DFT results

Q: What does revTPSS give for Sn2Ge3 (C2/m)?
A: The density of states within about 0.2 eV of the Fermi energy is 0.041 states/eV per atom.

Task: estimate the PBEsol result for Ga2CuPt4La (C2/m) (under biaxial strain of +1.5% in the (001) plane) (remark: doubtful: it relaxed to a cell whose proportions differ from the given one's by over 8%).
Answer: density of states within about 0.2 eV of the Fermi energy 0.453 states/eV per atom, E(ε) − E(0) 6.322 meV per atom and ⟨σ_∥⟩ (tension positive) 4.045 GPa

Q: What does r2SCAN give for AgCuTi4 (Cmmm)?
A: The density of states within about 0.2 eV of the Fermi energy is 0.477 states/eV per atom.

Q: What does r2SCAN give for Co2N (Pnnm) (under biaxial strain of +2.4% in the (001) plane)?
A: The density of states within about 0.2 eV of the Fermi energy is 0.811 states/eV per atom, the E(ε) − E(0) is 12.75 meV per atom and the ⟨σ_∥⟩ (tension positive) is 9.215 GPa.

Task: estimate the PBEsol result for the (11-20) surface of CoPdNi5 (R3m) (5.0 Å film).
Answer: density of states within about 0.2 eV of the Fermi energy 1.729 states/eV per atom, spin polarization near E_F -79.46 % and largest local magnetic moment (spin contribution) 1.932 μB

Task: estimate the LDA (VWN) result for CuNb2 (I4/mcm).
Answer: density of states within about 0.2 eV of the Fermi energy 0.914 states/eV per atom

Q: What does HSE06 give for Ga3AuLa3Ge2 (P-62m)?
A: The density of states within about 0.2 eV of the Fermi energy is 0.403 states/eV per atom.

Task: estimate the LDA result for Nb3Mo3PbGe (R3) (+1% uniaxial strain along [0001]).
Answer: density of states within about 0.2 eV of the Fermi energy 0.457 states/eV per atom

Task: estimate the PBEsol result for Cu3ZrS4 (P-43m).
Answer: density of states within about 0.2 eV of the Fermi energy 0.963 states/eV per atom

Q: What does PBEsol give for PdV2Si2 (P4/mbm)?
A: The density of states within about 0.2 eV of the Fermi energy is 0.840 states/eV per atom.

Task: estimate the SCAN result for SnCd4S5 (I4/mmm) (external pressure of 0.5 GPa).
Answer: density of states within about 0.2 eV of the Fermi energy 0.085 states/eV per atom

Q: What does HISS give for the SnNiCuAg(10-10) surface (R-3m) (5.0 Å thick film)?
A: The density of states within about 0.2 eV of the Fermi energy is 0.411 states/eV per atom.

Q: What does AM05 give for Cu4AuZr (F-43m) (under biaxial strain of +1.6% in the (111) plane)?
A: The density of states within about 0.2 eV of the Fermi energy is 0.556 states/eV per atom, the E(ε) − E(0) is 6.284 meV per atom and the ⟨σ_∥⟩ (tension positive) is 4.491 GPa.

Task: estimate the PBEsol result for SrCo2Ge2 (I4/mmm).
Answer: density of states within about 0.2 eV of the Fermi energy 0.475 states/eV per atom

Q: What does PBEsol give for Al6CuPt (P4/mmm)?
A: The density of states within about 0.2 eV of the Fermi energy is 0.359 states/eV per atom.

Task: estimate the OFR2 result for AlPdMg2 (P4/mmm).
Answer: density of states within about 0.2 eV of the Fermi energy 0.340 states/eV per atom and Fermi-surface average of v_F 9.094 10⁵ m/s

Task: estimate the r2SCAN result for the (11-20) surface of HfNbWC3 (P3m1) (4.7 Å film).
Answer: density of states within about 0.2 eV of the Fermi energy 0.506 states/eV per atom

Q: What does mBEEF give for a (110) film of CuPd8 (film thickness ~12 Å, {100}-oriented with respect to the parent cubic axes)?
A: The density of states within about 0.2 eV of the Fermi energy is 1.366 states/eV per atom.

Task: estimate the HSE06 result for Cu2YMg (Fm-3m).
Answer: density of states within about 0.2 eV of the Fermi energy 0.741 states/eV per atom and Fermi-surface average of v_F 5.322 10⁵ m/s

Task: estimate the HSE06 result for Ta2V3W (R-3m).
Answer: density of states within about 0.2 eV of the Fermi energy 0.253 states/eV per atom

Q: What does r2SCAN give for Co2Cr (Cmcm) (under biaxial strain of +2% in the (001) plane)?
A: The density of states within about 0.2 eV of the Fermi energy is 1.083 states/eV per atom, the E(ε) − E(0) is 14.39 meV per atom and the ⟨σ_∥⟩ (tension positive) is 10.70 GPa.

Q: What does rVV10 give for Ti3SeS5 (R3)?
A: The density of states within about 0.2 eV of the Fermi energy is 0.171 states/eV per atom.

Task: estimate the PBEsol+SOC result for ordered Zr0.5Ti0.5Se2 (P2/m).
Answer: density of states within about 0.2 eV of the Fermi energy 0.221 states/eV per atom

Task: estimate the SCAN+rVV10 result for BaSrNi2Zn2Ge4 (C222) (at 12 GPa).
Answer: density of states within about 0.2 eV of the Fermi energy 0.437 states/eV per atom

Task: estimate the LDA result for SnCu4 (I4/m) (under biaxial strain of +0.8% in the (001) plane).
Answer: density of states within about 0.2 eV of the Fermi energy 0.262 states/eV per atom

Task: estimate the PBEsol+SOC result for CuCo2Hf2 (P4/mbm).
Answer: density of states within about 0.2 eV of the Fermi energy 0.926 states/eV per atom

Task: estimate the r2SCAN+SOC result for Cu3Ru3W2 (Amm2).
Answer: density of states within about 0.2 eV of the Fermi energy 0.622 states/eV per atom

Q: What does HSE06 give for the Mo3Nb2(10-11) surface (R-3m) (11.2 Å thick film)?
A: The density of states within about 0.2 eV of the Fermi energy is 0.579 states/eV per atom.

Q: What does r2SCAN+D3(BJ) give for AgNb5 (Cmmm) (under uniaxial strain of +3% in the [100] direction, other dimensions fixed)?
A: The density of states within about 0.2 eV of the Fermi energy is 0.920 states/eV per atom, the E(ε) − E(0) is 10.81 meV per atom and the stress along the uniaxial loading direction (positive for tension) is 5.947 GPa.

Task: estimate the r2SCAN result for Mo5Ta2 (I4/mmm).
Answer: density of states within about 0.2 eV of the Fermi energy 0.520 states/eV per atom

Task: estimate the PBEsol result for Ga3Zn4CuY2 (P-4m2) (under biaxial strain of -2% in the (100) plane) (remark: doubtful).
Answer: density of states within about 0.2 eV of the Fermi energy 0.334 states/eV per atom

Task: estimate the PBEsol result for AlB2-type HfB2 (P6/mmm) (+1% uniaxial strain along [1-100]).
Answer: density of states within about 0.2 eV of the Fermi energy 0.106 states/eV per atom, E(ε) − E(0) 1.613 meV per atom and stress along the uniaxial loading direction (positive for tension) 5.655 GPa